Simulation summary

Cr6SnPb (Pm-3) / PBEsol+DMFT / Sommerfeld coefficient γ: 24.704 mJ/(mol K²)
HfRh2Al5 (I4/mmm) / DFT-r2SCAN / E_above_hull: 69 meV per atom / cohesive energy (E_coh): 5.18 eV/atom / density of states at the Fermi level: 0.48 per eV per atom / γ_bare: 9.12 mJ/(mol K²) / theoretical density: 7.04 g/cc / SOC-corrected formation energy: -0.776 eV/atom